r2SCAN meta-GGA run on CdScAlSe2Te2 (space group C2) finished: unit cell volume = 441.2 Å³, number of formula units Z = 2